r²SCAN + SOC predicts that free carriers (electrons) in CuGeP3Si [Cm] (remark: The undoped crystal's own electrons and holes change the coefficient by 10 μV/K or more up to 10²⁰ per cm³ at 300 K, up to 10²⁰ at 600 K and up to 10²⁰ at 900 K, and the second set's often at heavier doping and lower temperature too. Those values hang on the overlap, and on giving electrons and holes the same relaxation time. r2SCAN can close a real gap. HSE06 gives these bands a gap of 0.37 eV) has a thermoelectric power (TEP) at 300 K with doping of 1e+18 per cubic centimetre of -15 μV/K, a thermoelectric power (TEP) at 300 K with doping of 1e+19 per cubic centimetre of -26 μV/K, a thermoelectric power (TEP) at 300 K with doping of 1e+20 per cubic centimetre of -87 μV/K and a thermoelectric power (TEP) at 300 K with doping of 1e+21 per cubic centimetre of -41 μV/K.